Computed values

Formula, Space group, Case, measured, Method, Remark, Result
LiAuSn, P6_3/mmc, -, -, r2SCAN, -, interband ε2 (0.5 eV) 42; interband ε2 (0.75 eV) 43; interband ε2 (1 eV) 24; interband ε2 (1.25 eV) 21; interband ε2 (1.5 eV) 22; interband ε2 (2 eV) 23
Ca3MgTe4, P4/mmm, -, -, r2SCAN+rVV10, -, shear modulus 28.2 GPa; Young's modulus 69.5 GPa; Poisson ratio 0.23; density 4.44 g/cm³; hydrostatic bulk modulus 43.3 GPa; universal anisotropy index 0.40
BaTa(PO4)2, C2/m, -, -, HSE06, -, computed least direct gap 2.19 eV
Kr, P63/mmc, at 1.5 GPa, "Kr (solid, Fm-3m) at ambient pressure: exciton binding energy = 1.5 eV (Frenkel exciton ground state), refractive index = 1.367 (at 589 nm, 67 K)", HSE06+BSE, -, binding energy of the lowest direct exciton 1.333 eV; energy of the lowest bright exciton 7.468 eV; refractive index at 589 nm with excitons 1.604
Ti6CO2N3, C2/m, -, -, r2SCAN, -, shear modulus 161 GPa; Young's modulus 400 GPa; Poisson ratio 0.24; density 5.32 g/cm³; hydrostatic bulk modulus 260 GPa; universal anisotropy index 0.12
Sc2Pd4ZnSn, R-3m, -, -, r2SCAN, "metallic, and in good metals electrons carry most of the heat", bulk over shear modulus 3.48; longitudinal sound speed 4.64 km/s; transverse sound speed 2.12 km/s; mean sound speed 2.39 km/s; Debye temperature 278 K; minimum lattice thermal conductivity 0.76 W/(m K)
Ca2ZnSb2, C2/m, -, -, SG4, -, density of states within about 0.2 eV of the Fermi level 0.199 states/eV per atom
full-Heusler Sr2AuBi, -, -, -, r2SCAN+rVV10, -, distance to the next valence band 1.00 eV